At the r2SCAN+rVV10 level, NaYSe2 (space group R-3m, #166) shows an electron band mass of 0.52 m0.

At the GGA-PBEsol level, BaCaBeSb2 (space group Cmc21) (+1.6% biaxial strain in the (100) plane, other dimensions held) (remark: without LO-TO splitting) shows a highest Γ-point phonon frequency of 353 cm⁻¹.

At the a learned potential level, Al2O3-SrO-SiO2 glass (36.1 mol% Al2O3 and 23.1 mol% SiO2, balance SrO) shows a density of 3.299 g cm⁻³, a number density of 70.808 atoms/nm³ and a cation coordination number (average) of 4.965.

According to r²SCAN, BaSrGaGe (space group Amm2, #38) has an imaginary part of the interband dielectric function at 3 eV of 13 and an imaginary part of the interband dielectric function at 5 eV of 5.3.

According to r2SCAN+rVV10, NaTlO (space group Pmmn) has a ΔE_hull of 28 meV/atom, an atomization energy per atom of 3.18 eV/atom, a density of 6.94 g cm⁻³ and a DFT+SOC formation energy of -1.041 eV/atom.

At the r²SCAN level, TiIr3 on top of 3C-SiC (110) shows an interfacial energy of 2.00 J m-2.

At the r²SCAN level, RaCaGe (space group P4/nmm, #129) shows a shortest Ca–Ge distance of 3.09 Å and a shortest Ra–Ge distance of 3.46 Å.

According to GLLB-SC, gamma-H4NI (remark: doubtful) has a hole effective mass mh* harmonically averaged over directions of 1.790 m0.

At the r2SCAN with HSE06 band edges level, Mg substituting for In in Li4InAsO6 (space group C2, #5) (remark: further charges may be stable) shows a number of singly occupied orbitals in the 0 charge state of 1 and a number of singly occupied orbitals in the -1 charge state of 0.00.

According to revTPSS, scheelite-type lead tungsten oxide has a polycrystalline shear modulus G of 24.7 GPa, an isotropic Young's modulus of 66.3 GPa, an isotropic Poisson's ratio of 0.344, an elastic tensor component C11 of 109 GPa, an elastic tensor component C12 of 67.2 GPa and an elastic tensor component C13 of 50.2 GPa.

At the r2SCAN+rVV10 with HSE06 band edges level, hexagonal AuSn (10-10) deposited on tetragonal AgAlSe2 (110) (remark: this method failed a lab check: a barrier's change between two metals on one substrate) shows a ΦBn of 0.886 eV and a ΦBp of 1.43 eV.

According to HSE, interstitial O in TlCd(NO2)3 (space group R3) has a charge-state transition level (-1/0) referenced to the VBM of 1.21 eV, a charge-state transition level (-1/0) under the CBM of 2.65 eV, a charge-state transition level (-2/-1) referenced to the VBM of 3.50 eV and a charge-state transition level (-2/-1) under the CBM of 0.35 eV.

According to r²SCAN, Ba3Rh3Sn (space group Cmcm, #63) has an imaginary part of the interband dielectric function at 3 eV of 12 and an imaginary part of the interband dielectric function at 5 eV of 3.8.

According to SCAN, CaO (space group Pm-3m) has a formation energy of -2.82 eV/atom. Measurements on CaO (Fm-3m) find a formation enthalpy of -636 kJ/mol (298 K).

At the r2SCAN+U level, olivine lithium iron(II) arsenate (space group Pnma, #62) shows a conduction-band effective mass along c of 0.45 m0, an electron effective mass along a of 0.48 m0 and an effective mass of electrons along the crystallographic b axis of 0.52 m0.

At the r²SCAN level, Zn(AsF6)F (space group Imma) shows a highest polar longitudinal optical phonon frequency of 795 cm⁻¹.

At the HSE level, ScCuOTe (space group P4/nmm, #129) shows a calculated smallest direct gap of 1.952 eV.

At the r²SCAN level, CuBSe2 (space group C2/m, #12) (for T = 300 K) shows a median phonon group velocity (heat-carrying modes, minimum-κ direction) of 1.2 km s⁻¹.

At the GFN1-xTB (tight binding) level, GeSi3 (space group P-4m2, #115) (+1.5% biaxial strain parallel to (001)) shows a calculated band gap Eg of 0.25 eV.

According to r2SCAN+rVV10, Ba6As2O (space group P21/c, #14) has an atomization energy per atom of 3.82 eV/atom and a density of 4.98 g cm⁻³.

According to r²SCAN, Ca5In4Ge (space group P4/mmm, #123) has a calculated band gap Eg of 0.00 eV.

At the r2SCAN+rVV10 level, 1T-platinum disulphide (space group P-3m1, #164) shows a basal-plane hole effective mass of 0.81 m0 and a hole effective mass along c of 0.74 m0.

At the WC level, CsRbMgI4 (space group I4mm, #107) shows a volume per atom of 43.9 Å^3/atom.

According to r²SCAN, chromium(III) phosphide (space group P-6m2, #187) has an imaginary part of the interband dielectric function at 0.5 eV of 6.4, an imaginary part of the interband dielectric function at 0.75 eV of 7.1, an imaginary part of the interband dielectric function at 1 eV of 9.1, an imaginary part of the interband dielectric function at 1.25 eV of 12, an imaginary part of the interband dielectric function at 1.5 eV of 14 and an imaginary part of the interband dielectric function at 2 eV of 19.

According to r²SCAN, Y2CoGa (space group P21/m, #11) has a Ga NQCC (absolute value) of 18.6 MHz and a position of the highest-frequency peak in the gallium NQR spectrum of 9.65 MHz.

According to GGA-PBEsol, CuLa2N2 (space group I4/mmm) has a ρλ figure of merit for basal-plane transport of 16.89 10⁻¹⁶ Ω m², a (ρλ)_c of 22.27 10⁻¹⁶ Ω m², a Hill-averaged Poisson ratio of 0.271, a longitudinal sound velocity vl (polycrystalline) of 5.184 km s⁻¹, a S-wave velocity of the polycrystalline material of 2.905 km s⁻¹ and an elastic-constant Debye temperature TD of 375.4 K.

At the HSE level, Bi2RuO5 (space group P21/c) shows a calculated Eg^dir of 1.70 eV.

According to r2SCAN+U, Co2P3O10 (space group P-1, #2) has a Néel temperature of 30 K, a mean-field transition temperature TMF of 69 K and a ΘCW of -49 K.

At the r2SCAN with spin–orbit coupling level, V2AuGa (space group P4/mmm) shows a V orbital moment for magnetization along the c axis of -0.020 μ_B and a local orbital moment on V for spin quantisation along the a axis of -0.026 μ_B.

According to r²SCAN, RbPd2O3 (space group R-3m) has an average second-order on-site IFC of Rb atoms of 47 N/m, an average second-order on-site IFC of Pd atoms of 384 N/m and an average second-order on-site IFC of O atoms of 210 N/m.

At the r2SCAN+rVV10 level, a TlBi2Cl7(10-1) slab (space group P-1, #2) (outermost layer Cl, subsurface Cl and 3 Cl) shows an E_surf of 0.18 J m-2.

At the r2SCAN+U level, cobalt orthotellurate (space group R3, #146) shows a mean Co Bader volume of 9.4 Å^3, a mean Te Bader volume of 8.7 Å^3 and a mean O Bader volume of 11.9 Å^3.